Calculated properties

[GGA-PBEsol] Mg12S10TeSe (space group C2): volume of the conventional unit cell (Z = 2) = 1133 Å³
[DFT-LDA] wurtzite GaAs (space group P63mc): cell volume V (Z = 2) = 88.76 Å³
[r2SCAN+U] Zn3Mn5O8 (space group P-4): volume of the unit cell (Z = 1) = 203.2 Å³
[MACE-MPA-0+D3(BJ) (machine-learned potential)] K2SnCl6 (space group Fm-3m): unit cell volume (Z = 4) = 983.0 Å³
[GGA-PBEsol] EuSi2 (space group P6/mmm) (remark: not the ground state): unit cell volume (Z = 1) = 58.07 Å³
[GGA-PBEsol] AuIn2 (space group I4/mcm): unit cell volume = 259.9 Å³, number of formula units Z = 4, volume per atom = 21.66 Å³
[HISS] Ba2Pt3 (space group P-3m1): unit-cell volume = 171.2 Å³, number of formula units Z = 1
[r2SCAN+rVV10] RuFeP4 (space group P2/m): unit cell volume = 81.21 Å³, number of formula units Z = 1
[RPBE] CsYMoWO8 (space group P3m1): unit cell volume = 293.6 Å³, number of formula units Z = 1
[vdW-DF-cx] lanthanum yttrium oxide (space group P3m1): unit cell volume (5 atoms) = 74.09 Å³, volume per atom = 14.82 Å³
[r2SCAN+rVV10] Li2RuH8 (space group I-42m): unit cell volume = 174.2 Å³, number of formula units Z = 2, volume per atom = 7.920 Å³
[r2SCAN+rVV10] RbMnBr3 (space group P63/mmc) (remark: not the ground state): conventional cell volume = 304.7 Å³, number of atoms in the cell = 10
[r2SCAN meta-GGA] LaTe2 (space group C2/m): unit-cell volume (Z = 4) = 456.1 Å³
[MACE-MPA-0+D3(BJ) (machine-learned potential)] α-berlinite (aluminum phosphate): volume of the unit cell = 233.1 Å³, number of formula units Z = 3
[r2SCAN meta-GGA] MgFe4Al8 (space group I4/mmm): unit-cell volume = 372.3 Å³, number of atoms in the cell = 26, volume per atom = 14.32 Å³
[r2SCAN+D4] C12N8S2 (space group C2/m): volume of the conventional unit cell = 635.4 Å³, number of formula units Z = 2
[GGA-PBE] W3TlO9 (space group P6mm): conventional cell volume (13 atoms) = 186.4 Å³
[r2SCAN meta-GGA] Y11Ta5O28 (space group C2/m): unit-cell volume (88 atoms) = 1137 Å³
[SevenNet-0 (machine-learned potential)] ordered KTa0.5Nb0.5O3 (space group P4/mmm): unit cell volume (10 atoms) = 132.3 Å³
[PET-MAD-S 1.6 (machine-learned potential)] InGa4AlAs2N4 (space group P1): volume of the unit cell = 177.8 Å³, number of atoms in the cell = 12
[GGA-PBEsol] cubic strontium stannate: volume of the conventional unit cell (5 atoms) = 67.12 Å³, volume per atom = 13.42 Å³
[MACE-MPA-0 (machine-learned potential)] Ce2CoAgIn (space group Pmc21): cell volume = 229.1 Å³, number of formula units Z = 2
[GGA-PBEsol] In5NP3As (space group R3m): cell volume V (hexagonal axes) = 715.1 Å³, number of formula units Z = 3
[r2SCAN meta-GGA] Sc2Pd2Si (space group C2/c): unit cell volume (20 atoms) = 345.8 Å³, volume per atom = 17.29 Å³